Simulation summary

Within r²SCAN, AlWO4 (Cmmm) (no spin) is found to have a compression modulus of 263 GPa.

CdC7H2O6·3H2O (P1) was studied in r²SCAN (remark: signs depend on the cell's orientation), where its linear electro-optic coefficient r12 equals -0.29 pm/V, its linear electro-optic coefficient r51 equals -0.15 pm/V, its linear electro-optic coefficient r63 equals 0.14 pm/V, its linear electro-optic coefficient r52 equals 0.06 pm/V, its linear electro-optic coefficient r42 equals -0.06 pm/V and its linear electro-optic coefficient r31 equals 0.03 pm/V.

Within r2SCAN+rVV10, a (411)-oriented Bi4Ba3O12 surface (Im-3m) is found to have a surface energy of 1.0 J/m².

ScCl3 (R-3) was studied in r2SCAN with spin–orbit coupling, where its band gap E_g including spin-orbit coupling (r2SCAN) equals 4.08 eV.

Within r²SCAN, Mg5CaP4 (P-3m1) (temp. 300 K) is found to have an a-axis lattice thermal conductivity of 3.1 W/(m·K), a κ_ph ∥ b of 3.1 W/(m·K) and a lattice thermal conductivity κ_l in the c direction of 2.8 W/(m·K).

NiMgF4 (I41md) was studied in r2SCAN+U, where its mean atomic volume equals 11 Å³ per atom.

Mg3CoO4 (Cmmm) was studied in r2SCAN+U, where its shear modulus μ equals 119 GPa, its Young's modulus equals 290 GPa, its Poisson's ratio ν equals 0.22, its D_calc equals 4.33 g/cm³, its K equals 173 GPa and its universal elastic anisotropy index equals 0.13.

Within r2SCAN with HSE06 band edges, a Sc monovacancy in TaScO4 (Pnc2) (in the growth limit that most favours this defect) (remark: further charges may be stable) is found to have a formation energy in the +2 charge state with the Fermi level at the valence band maximum of 3.31 eV, a formation energy in the +1 charge state with the Fermi level at the valence band maximum of 4.46 eV, a formation energy in the 0 charge state with the Fermi level at the valence band maximum of 5.53 eV, a formation energy in the -1 charge state with the Fermi level at the valence band maximum of 7.25 eV and a formation energy in the -3 charge state with the Fermi level at the valence band maximum of 10.46 eV.

Within r2SCAN+rVV10, a (103)-oriented CuTa surface (P4/nmm) is found to have a surface energy of 2.7 J/m².

Within r²SCAN, NbBO4 (I41/amd) is found to have an a-axis thermal pressure coefficient at 300 K of 2.6 MPa/K, a temperature derivative of thermal pressure in the b direction at 300 K of 2.6 MPa/K and a compressive thermal stress along c per unit temperature rise in a fixed cell at 300 K of 3.2 MPa/K.

A Ga monovacancy in GaSc3Te6 (Cmc21) (in the growth limit that most favours this defect) was studied in r2SCAN+rVV10 with HSE06 band edges, where its formation energy in the +1 charge state with the Fermi level at the valence band maximum equals 0.87 eV, its formation energy in the -1 charge state with the Fermi level at the valence band maximum equals 1.37 eV, its formation energy in the -2 charge state with the Fermi level at the valence band maximum equals 2.08 eV and its formation energy in the -3 charge state with the Fermi level at the valence band maximum equals 2.42 eV.

Cu12BaSi6 (R-3m) was studied in r²SCAN, where its Ba 5p electron count per atom (filled states) equals 6.0, its DOS-weighted average of E − E_F over occupied Ba 5p states equals -13.51 eV, its Cu 3d electron count per atom (filled states) equals 9.7, its DOS-weighted average of E − E_F over occupied Cu 3d states equals -3.76 eV, its Si 3p electron count per atom (filled states) equals 3.5 and its DOS-weighted average of E − E_F over occupied Si 3p states equals -3.99 eV.